According to HSE06 hybrid DFT, substitutional carbon on the aluminum site adjacent to interstitial oxygen (C_Al–O_i) in α-aluminium oxide (R-3c, no. 167) (remark: some electrons of C_Al–O_i(-5) may be the host's own; C_Al–O_i(-5) may not be converged; the host may rearrange around C_Al(-3)) has a binding energy (positive if they attract) (C_Al(-3) + O_i(-2) → C_Al–O_i(-5)) of -0.11 eV. According to PBE0, substitutional beryllium on the gallium site adjacent to substitutional zirconium on the gallium site (Be_Ga–Zr_Ga) in β-gallia has a binding energy (positive if they attract) (Be_Ga(0) + Zr_Ga(+1) → Be_Ga–Zr_Ga(+1)) of 0.10 eV and a binding energy (positive if they attract) (Be_Ga(-1) + Zr_Ga(+1) → Be_Ga–Zr_Ga(0)) of 0.62 eV. According to HSE06 hybrid DFT, substitutional oxygen on the arsenic site adjacent to substitutional tin on the gallium site (O_As–Sn_Ga) in ZB gallium monoarsenide has a binding energy (positive if they attract) (O_As(+1) + Sn_Ga(+1) → O_As–Sn_Ga(+2)) of -0.35 eV. According to HSE06 hybrid DFT, the nitrogen vacancy adjacent to interstitial hydrogen (V_N–H_i) in wurtzite gallium mononitride has a binding energy (positive if they attract) (v_N(+1) + H_i(-1) → v_N–H_i(0)) of 1.89 eV. At the PBE0 level, substitutional carbon on the oxygen site adjacent to substitutional hafnium on the silicon site (C_O–Hf_Si) in alpha-quartz silicon(IV) oxide (P3_221, no. 154) (remark: C_O–Hf_Si(-2) has rearranged away from the named sites) shows a binding energy (positive if they attract) (C_O(-2) + Hf_Si(0) → C_O–Hf_Si(-2)) of 1.29 eV. At the r2SCAN meta-GGA level, substitutional silicon on the zirconium site adjacent to substitutional silicon on the zirconium site (Si_Zr–Si_Zr) in monoclinic zirconium oxide (remark: some electrons of Si_Zr–Si_Zr(-2) may be the host's own; a level of Si_Zr–Si_Zr may be missing) shows a binding energy (positive if they attract) (Si_Zr(-1) + Si_Zr(-1) → Si_Zr–Si_Zr(-2)) of 0.67 eV. According to HSE06 hybrid DFT, substitutional carbon on the nitrogen site adjacent to the nitrogen vacancy (C_N–V_N) in c-boron nitride (remark: C_N–v_N can rearrange into a lower defect; v_N can rearrange into a lower defect) has a binding energy (positive if they attract) (C_N(0) + v_N(+2) → C_N–v_N(+2)) of 1.88 eV, a binding energy (positive if they attract) (C_N(0) + v_N(+1) → C_N–v_N(+1)) of 1.36 eV, a binding energy (positive if they attract) (C_N(-1) + v_N(+1) → C_N–v_N(0)) of 0.95 eV, a binding energy (positive if they attract) (C_N(-1) + v_N(0) → C_N–v_N(-1)) of 0.30 eV and a binding energy (positive if they attract) (C_N(-1) + v_N(-1) → C_N–v_N(-2)) of -0.30 eV. At the r2SCAN meta-GGA level, a vacancy of Ca next to interstitial H in CaF2 (Fm-3m) (remark: the host may rearrange around v_Ca–H_i(+1); the host may rearrange around v_Ca(0)) shows a binding energy (positive if they attract) (v_Ca(0) + H_i(+1) → v_Ca–H_i(+1)) of 1.37 eV. At the HSE06 hybrid DFT level, aluminum at a substitutional site adjacent to carbon at a substitutional site (Al_Si–C_Si) in c-elemental silicon shows a binding energy (positive if they attract) (Al_Si(-1) + C_Si(0) → Al_Si–C_Si(-1)) of 0.71 eV. According to r2SCAN meta-GGA, substitutional lithium on the aluminum site adjacent to substitutional oxygen on the nitrogen site (Li_Al–O_N) in wurtzite aluminium nitride has a binding energy (positive if they attract) (Li_Al(0) + O_N(+1) → Li_Al–O_N(+1)) of 1.00 eV, a binding energy (positive if they attract) (Li_Al(-1) + O_N(+1) → Li_Al–O_N(0)) of 1.53 eV and a binding energy (positive if they attract) (Li_Al(-2) + O_N(+1) → Li_Al–O_N(-1)) of 2.10 eV. At the PBE0 level, substitutional aluminum on the zirconium site adjacent to substitutional titanium on the hafnium site (Al_Zr–Ti_Hf) in ordered Hf0.5Zr0.5O2 (Pc, no. 7) (ordered alloy) (remark: the host may rearrange around Al_Zr–Ti_Hf(+1)) shows a binding energy (positive if they attract) (Al_Zr(0) + Ti_Hf(+1) → Al_Zr–Ti_Hf(+1)) of 0.23 eV. According to HSE06 hybrid DFT, substitutional magnesium on the indium site adjacent to substitutional silicon on the indium site (Mg_In–Si_In) in c-indium sesquioxide (remark: the host may rearrange around Mg_In–Si_In(+2); the host may rearrange around Mg_In(+1)) has a binding energy (positive if they attract) (Fermi level at the host's own trapped hole's level) of 0.83 eV.